Simulation summary

With MEAM (force field), we obtain for tetrataenite (FeNi) a conventional cell volume (Z = 1) of 23.02 Å³ and a volume per atom of 11.51 Å³.
Calculations on Ca$_{3}$Pd intermetallic (space group Cmcm, #63) with r²SCAN yield a unit-cell volume of 506.7 Å³, a number of formula units Z of 4 and a volume per atom of 31.67 Å³.
Calculations on niobium molybdenum oxide (Nb$_{2}$MoO$_{6}$) (space group P2$_{1}$/c, #14) with r²SCAN yield a unit cell volume (Z = 4) of 415.4 Å³.
Calculations on NbTi$_{2}$SiC$_{4}$ (space group P3m1, #156) with HISS yield a cell volume V (Z = 1) of 99.11 Å³.
Calculations on Co$_{4}$HfGa$_{3}$ intermetallic (space group Im$\bar{3}$m, #229) with GGA-PBEsol yield a cell volume V of 197.9 Å³, a number of formula units Z of 2 and a volume per atom of 12.37 Å³.
Calculations on Li$_{2}$Nb$_{5}$Pd intermetallic (space group Cmmm, #65) with r²SCAN yield a unit-cell volume of 273.0 Å³ and a number of atoms in the cell of 16.
With r²SCAN, we obtain for indium gallium nitride (InGaN$_{2}$) (space group P$\bar{4}$m2, #115) a unit cell volume of 53.56 Å³ and a number of formula units Z of 1.
Calculations on InAl4Sb5 (space group R3m) with r²SCAN yield a cell volume V (hexagonal axes) of 918.5 Å³ and a number of formula units Z of 3.
Calculations on CuAu-I ordered InGaAs$_{2}$ (space group P$\bar{4}$m2, #115) with vdW-DF2 yield a volume of the unit cell of 117.5 Å³ and a number of formula units Z of 1.
Calculations on K4BiAsCl12 (space group R-3m, no. 166) with GGA-PBEsol yield a unit cell volume (hexagonal axes, Z = 3) of 1501 Å³ and a volume per atom of 27.79 Å³.
With PET-OMAD-S (machine-learned potential), we obtain for lanthanum ruthenium gallium carbide (LaRu$_{2}$Ga$_{2}$C) (space group P4/mmm, #123) a volume of the unit cell (6 atoms) of 93.89 Å³ and a volume per atom of 15.65 Å³.
Calculations on lead tungsten sulfide (Pb$_{3}$WS$_{6}$) (space group Fm$\bar{3}$m, #225) with GGA-PBE yield a conventional cell volume of 1054 Å³, a number of formula units Z of 4 and a volume per atom of 26.35 Å³.
Calculations on rutile-type ruthenium(IV) oxide with r2SCAN+rVV10 yield a unit-cell volume (Z = 2) of 62.10 Å³.
Calculations on niobium copper silicide (Nb$_{5}$Cu$_{4}$Si$_{4}$) (space group I4/m, #87) with DFT-LDA yield a volume of the conventional unit cell (26 atoms) of 358.5 Å³.
With DFT-LDA, we obtain for TaNbP2 (space group Pmm2) a unit cell volume of 61.12 Å³, a number of atoms in the cell of 4 and a volume per atom of 15.28 Å³.
Calculations on tin ruthenium selenide (SnRuSe$_{4}$) (space group Cmmm, #65) with GGA-PBE yield a conventional cell volume of 296.0 Å³, a number of atoms in the cell of 12 and a volume per atom of 24.67 Å³.
With r²SCAN, we obtain for YCoCu (space group Imma) a volume of the conventional unit cell (12 atoms) of 193.2 Å³ and a volume per atom of 16.10 Å³.
Calculations on InSr2NbO6 (space group P4/mmm) with GGA-PBEsol yield a volume of the unit cell (10 atoms) of 136.6 Å³.
Calculations on Ti$_{2}$ZrRh intermetallic (space group P4/mmm, #123) with r²SCAN yield a unit cell volume of 68.83 Å³, a number of atoms in the cell of 4 and a volume per atom of 17.21 Å³.
With rev-vdW-DF2, we obtain for PbVCO (space group P3m1, #156) a unit cell volume (4 atoms) of 63.38 Å³ and a volume per atom of 15.84 Å³.
Calculations on Mg$_{4}$CuIn$_{3}$ intermetallic (space group P4/mmm, #123) with r²SCAN yield a unit cell volume (Z = 1) of 166.3 Å³ and a volume per atom of 20.79 Å³.
Calculations on InGa$_{3}$TeSe$_{3}$ (space group P3m1, #156) with PBE+D3(BJ) yield a conventional cell volume (8 atoms) of 216.5 Å³ and a volume per atom of 27.06 Å³.
Calculations on K$_{2}$Ni$_{3}$SiAs$_{4}$ (space group C222, #21) with GGA-PBE yield a unit cell volume (Z = 2) of 410.4 Å³ and a volume per atom of 20.52 Å³.
Calculations on Cs$_{2}$Rb$_{3}$Sr$_{2}$Ta$_{2}$O$_{8}$F$_{3}$ (space group C2, #5) with r²SCAN yield a unit cell volume (Z = 2) of 969.6 Å³ and a volume per atom of 24.24 Å³.